Simulation summary

Within r2SCAN+rVV10, C₁₀O₁₀Mn₂ in C2/c is found to have a unit cell volume of 1262 Å³ and a number of atoms in the cell of 88.
Rh₂MgIn in P4/mmm was studied in PET-OMat-S (machine-learned potential), where its volume of the conventional unit cell equals 64.37 Å³, its number of formula units Z equals 1 and its volume per atom equals 16.09 Å³.
Within DFT (PBE), PbHg2SSe2 in P-3m1 is found to have a unit-cell volume (Z = 1) of 150.2 Å³ and a volume per atom of 25.03 Å³.
NbMo₂ReS₈ in P6̄m2 was studied in vdW-DF-cx, where its unit cell volume (Z = 1) equals 213.9 Å³.
Within AM05, NbMoCu in P4/nmm is found to have a unit cell volume (Z = 2) of 89.09 Å³ and a volume per atom of 14.85 Å³.
Within DFT (r2SCAN), La₃Y₂Si₅ in Cmcm is found to have a volume of the conventional unit cell (Z = 4) of 970.4 Å³.
Within DFT (r2SCAN), La2AlInO6 in P21/c is found to have a volume of the conventional unit cell (20 atoms) of 250.1 Å³ and a volume per atom of 12.50 Å³.
Within TPSS, copper selenophosphate in P4̄3m is found to have a volume of the unit cell (Z = 1) of 168.6 Å³.
Within PET-OMat-S (machine-learned potential), NiRh₇Pd₂ in C2 is found to have a conventional cell volume (20 atoms) of 280.1 Å³.
Li2TiCl6 in C2/m was studied in r2SCAN+rVV10, where its volume of the conventional unit cell (18 atoms) equals 379.6 Å³ and its volume per atom equals 21.09 Å³.
Within DFT (r2SCAN), Ba₄PbTi₃O₁₂ in Imm2 is found to have a unit cell volume (Z = 2) of 545.2 Å³.
Within DFT (r2SCAN), CaB₂H₈ in Ccce is found to have a unit cell volume of 359.0 Å³, a number of formula units Z of 4 and a volume per atom of 8.160 Å³.
Within DFT (r2SCAN), HfTa₂Ga in Cmcm is found to have a unit cell volume (Z = 4) of 296.3 Å³.
Within HSE12s, Pt₃Al in R3̄m is found to have a volume of the unit cell (hexagonal axes) of 174.1 Å³ and a number of formula units Z of 3.
Within PET-OMat-S (machine-learned potential), Pd7PbP2 in I4/mmm is found to have a conventional cell volume (Z = 2) of 325.4 Å³ and a volume per atom of 16.27 Å³.
Ba(SeCN)₂ in C2/c was studied in r2SCAN+rVV10, where its conventional cell volume equals 629.4 Å³ and its number of formula units Z equals 4.
In3Al2N5 in Cm was studied in PET-OMAD-S (machine-learned potential), where its unit cell volume (20 atoms) equals 265.6 Å³ and its volume per atom equals 13.28 Å³.
Ag₆Cu in R3̄ was studied in r2SCAN+rVV10, where its cell volume V (hexagonal axes, 21 atoms) equals 340.1 Å³.
Within DFT (PBEsol), HfAg₂In in Fm3̄m is found to have a volume of the unit cell of 297.2 Å³ and a number of formula units Z of 4.
Ni3Co3Ga2 in Pmmm was studied in MACE-MPA-0 (machine-learned potential), where its cell volume equals 92.74 Å³ and its number of atoms in the cell equals 8.
Within DFT (PBEsol), UPd₂Ge₂ in I4/mmm is found to have a cell volume of 174.8 Å³ and a number of formula units Z of 2.
Zr2TiC3 in I4/mmm was studied in PET-MAD-S 1.6 (machine-learned potential), where its volume of the conventional unit cell equals 147.2 Å³ and its number of atoms in the cell equals 12.
Within revTPSS, CaYSe2 in P4/mmm is found to have a cell volume V (Z = 1) of 98.03 Å³.
Ba4VO6 in R-3c was studied in PBE+U, where its volume of the conventional unit cell (hexagonal axes) equals 1163 Å³, its number of formula units Z equals 6 and its volume per atom equals 17.62 Å³.